First-principles data

According to GFN1-xTB (tight binding), orthorhombic Ge₇Si (Pmn2₁) has a unit cell volume of 384.4 Å³ and a number of formula units Z of 2. According to PET-OMat-S (machine-learned potential), Mg₂Y Laves phase has a unit cell volume (Z = 4) of 311.3 Å³. At the PET-OMat-S (machine-learned potential) level, chalcopyrite AlCuTe₂ shows a volume of the conventional unit cell of 447.8 Å³ and a number of formula units Z of 4. According to DFT (LDA), tetragonal Br₄Cl₂Cs₂KMo (I4/mmm) has a unit-cell volume (20 atoms) of 617.8 Å³ and a volume per atom of 30.89 Å³.